When Lu3S4 (C2/m) is calculated with MGGAC, the near-Fermi-level density of states (DOS, window half-width ≈ 0.2 eV) is 0.231 states/eV per atom.

When SmAuGe (P63mc) is calculated with DFT (r2SCAN) (remark: metallic, and in good metals electrons carry most of the heat), the B/G is 2.12, the longitudinal speed of sound is 3.81 km/s, the S-wave velocity VS is 2.05 km/s, the mean acoustic wave velocity is 2.29 km/s, the Debye temperature is 244 K and the minimum lattice contribution to the thermal conductivity is 0.56 W/m-K.

We ran hybrid DFT (HSE06) on CoPt7 (#139) and found that its near-Fermi-level density of states (DOS, window half-width ≈ 0.2 eV) is 0.665 states/eV per atom, its spin polarisation in the vicinity of the Fermi level is -2.08 % and its largest atomic spin magnetic moment is 2.540 Bohr magnetons.

When SrV3O8 (C2/m) is calculated with PBEsol+DMFT, the theoretical E_gap is 0.4 eV.